Computed values

ordered Si0.5Ge0.5Cl2 (Pmn2_1)
functional: SCAN+rVV10
SiCl2–GeCl2 mixing energy (Pnma endmembers as reference): 0.614 meV atom⁻¹